First-principles data

We ran r2SCAN meta-GGA on Mn2Ni9Sn (space group P4/mmm) and found that its d ln μ/d ln V of the magnetic moment μ is 0.72 and its bulk modulus is 184 GPa.